{"compound": "LiCo4InO8", "space_group": "F-43m", "system": "temperature: 300, mass of: In, mass: 69.7", "method": "Boltzmann equation in PET-MAD, on a structure that the potential relaxed and DFT didn't, with In's mass set to 69.7", "MLIP-BTE ⟨κ_l⟩ at 300 K with one element assigned a different mass [W m⁻¹ K⁻¹]": 33.52, "phonon thermal conductivity κ_ph in the best heat-conducting direction at 300 K with the mass of one atomic species altered (Boltzmann transport, machine learning interatomic potential) [W m⁻¹ K⁻¹]": 33.52, "smallest eigenvalue of κ_lat (MLIP, phonon BTE, T = 300 K, one element's mass altered) [W m⁻¹ K⁻¹]": 33.52, "MLIP-BTE phonon thermal conductivity anisotropy factor (highest/lowest direction) at 300 K with one element's atomic mass modified": 1.00, "mean lattice thermal conductivity κ_l at 300 K from Boltzmann transport using an ML potential, with all elements monoisotopic and one assigned a different mass [W m⁻¹ K⁻¹]": 33.66, "mean frequency-normalised phonon broadening at 300 K from Boltzmann transport using an ML force field with one element's atomic mass artificially changed [%]": 0.50}